First-principles data

| compound | symmetry | case | method | remark | result |
|---|---|---|---|---|---|
| Ga3BP4 | P-4m2 | - | MACE-MPA-0+D3(BJ) (machine-learned potential) | without LO-TO splitting | maximum zone-center phonon frequency (no LO-TO splitting) 514 cm^-1 |
| Zr3Mn2Ni4 | P-1 | (-111) surface | r2SCAN | - | surface energy γ 2.03 J/m^2 |
| Ag2Zn5Al | Pbam | - | r²SCAN-L | - | DOS within ~0.4 eV of EF 0.315 states/eV per atom |
| junction between GaSb and HgCdSe (Hg fraction 0.3125), coherently strained to (110)-oriented GaSb | - | - | HSE06+SOC | - | valence-band edge of the first layer above that of the second layer 1.133 eV; calculated bandgap of the first layer 0.593 eV; calculated bandgap of the second layer 0.807 eV |
| CuCo | R-3m | - | r2SCAN | - | average Bader charge of Co 0.03 e; average Bader charge of Cu -0.03 e |
| Y3CNS | P3m1 | (11-20) facet | r2SCAN | - | surface energy γ 1.73 J/m^2 |
| loellingite FeAs2(101) with an orthorhombic RuP2(101) overlayer, lattice match 2 | - | - | r²SCAN+rVV10 | - | work of separation W_sep 3.49 J/m^2; shortest interatomic distance across the interface 2.30 Å; interfacial dipole 0.294 eV |
| AlW4Nb5 | P4/mmm | (101) facet, 9.5 Å film | HSE06 | - | calculated VBM–CBM gap 0.00 eV |